DFT results

Within DFT (PBEsol), a neutral tellurium antisite on the sulfur site (site 3 of 3) in Cd<sub>3</sub>Hg<sub>3</sub>S<sub>5</sub>Te in Cm, No. 8 (36-atom cell, μ<sub>i</sub> = μ<sub>i</sub>(pure element)) is found to have a formation enthalpy of 0.46 eV.
Within DFT (r2SCAN), a neutral oxygen vacancy in BaNb(PO<sub>4</sub>)<sub>2</sub> in C2/m, No. 12 (4i site at (0.31, 0, 0.89), O-rich conditions) is found to have a formation enthalpy of 4.59 eV.
Within r²SCAN+D3(BJ), a neutral Zr-on-Sc antisite (site 1 of 2) in Sc4ZrCu5 in P4/mmm (40-atom cell, from the pure elements) (remark: doubtful: it includes the strain energy of another functional's geometry) is found to have a formation enthalpy of 0.21 eV.
A neutral lead vacancy in Pb<sub>3</sub>Pa<sub>2</sub>Se<sub>8</sub> in C2/m, No. 12 (Wyckoff 2a, (x, y, z) = (0, 0, 0), Pb-rich chemical potentials) was studied in r²SCAN+rVV10, where its formation enthalpy equals 1.95 eV.
A neutral Sb antisite on the Cl site (site 1 of 2) in rhombohedral NaK₂SbCl₆ in R3 (30-atom cell, from the pure elements) was studied in hybrid DFT (HSE06), where its formation enthalpy equals 3.24 eV.
A neutral aluminum antisite on the yttrium site in YScInAl in F-43m, No. 216 (32-atom cell, μ<sub>i</sub> = μ<sub>i</sub>(pure element)) was studied in DFT (PBEsol), where its formation enthalpy equals 1.10 eV.
Within optB88-vdW, a neutral vanadium antisite on the tantalum site in TaVSi in P-62m, No. 189 (27-atom cell, μ<sub>i</sub> = μ<sub>i</sub>(pure element)) (remark: doubtful: it includes the strain energy of another functional's geometry) is found to have a formation enthalpy of 0.45 eV.
A neutral hafnium vacancy in Ba<sub>2</sub>Hf<sub>7</sub>O<sub>16</sub> in R-3, No. 148 (Wyckoff position 18f (0.0, 0.37, 0.88), in the Hf-rich limit) was studied in DFT (r2SCAN), where its formation enthalpy equals 15.14 eV.
A neutral Na-on-Ag antisite in Na2AgAsS4 in I-4 (32-atom cell, from the pure elements) was studied in MACE-MPA-0 (machine-learned potential), where its formation enthalpy equals -1.74 eV.
Within r²SCAN+rVV10, a neutral Ir-on-Y antisite (next to 2 Fe, 10 Ga, 3 Ir and 2 Y) in Y2FeIrGa4 in Amm2 (32-atom cell, from the pure elements) (remark: not the ground state; doubtful: it includes the strain energy of another functional's geometry) is found to have a formation enthalpy of 3.09 eV.
Within DFT (r2SCAN), a neutral Ti vacancy in BaTi2O5 in Pnma (site 4c at 0.27 0.25 0.9, Ti-rich) is found to have a formation enthalpy of 13.63 eV.
Within hybrid DFT (HSE06), a neutral oxygen vacancy (3-fold site) in MgC<sub>2</sub>O<sub>4</sub> in P2<sub>1</sub>/c, No. 14 (28-atom cell, μ<sub>i</sub> = μ<sub>i</sub>(pure element)) (remark: doubtful: it includes the strain energy of another functional's geometry) is found to have a formation enthalpy of 5.44 eV.